Simulation summary

crystal	space group	method	remark	result
CuPd₄Pt₃	C2/m	r²SCAN	-	energy above hull 29 meV/atom; cohesive energy 4.71 eV/atom; states at Fermi level 1.36 per eV per atom; unenhanced Sommerfeld coefficient 25.60 mJ/(mol K²); density 15.18 g/cm³; formation energy with spin-orbit coupling -0.054 eV/atom
B₆Er₂Re	Pbam	r²SCAN	4f levels left out	energy above hull 0.0 meV/atom; states at Fermi level 0.19 per eV per atom; unenhanced Sommerfeld coefficient 3.96 mJ/(mol K²); density 10.21 g/cm³; formation energy with spin-orbit coupling -0.729 eV/atom
Ag₄AlMg₃	R3̄m	r²SCAN	-	energy above hull 3 meV/atom; cohesive energy 2.71 eV/atom; states at Fermi level 0.23 per eV per atom; unenhanced Sommerfeld coefficient 4.40 mJ/(mol K²); density 6.34 g/cm³
Mn₂TaTi	P4/mmm	r²SCAN	-	energy above hull 9 meV/atom; cohesive energy 4.90 eV/atom; states at Fermi level 0.54 per eV per atom; unenhanced Sommerfeld coefficient 5.08 mJ/(mol K²); density 10.29 g/cm³; formation energy with spin-orbit coupling -0.130 eV/atom
AsFeU	C2/m	r²SCAN	-	energy above hull 201 meV/atom; cohesive energy 4.93 eV/atom; states at Fermi level 0.07 per eV per atom; unenhanced Sommerfeld coefficient 0.51 mJ/(mol K²); density 11.13 g/cm³; formation energy with spin-orbit coupling -0.585 eV/atom
SrIrInSn	R3m	r²SCAN	-	energy above hull 85 meV/atom; cohesive energy 4.13 eV/atom; states at Fermi level 0.46 per eV per atom; unenhanced Sommerfeld coefficient 4.36 mJ/(mol K²); density 8.16 g/cm³; formation energy with spin-orbit coupling -0.480 eV/atom
Ba₃In₈Pd₃	Immm	r²SCAN	-	energy above hull 45 meV/atom; cohesive energy 3.29 eV/atom; states at Fermi level 0.28 per eV per atom; unenhanced Sommerfeld coefficient 9.2 mJ/(mol K²); density 7.26 g/cm³
La4In	I4/m	r²SCAN	-	energy above hull 25 meV/atom; cohesive energy 3.91 eV/atom; states at Fermi level 1.14 per eV per atom; unenhanced Sommerfeld coefficient 13.50 mJ/(mol K²); density 6.70 g/cm³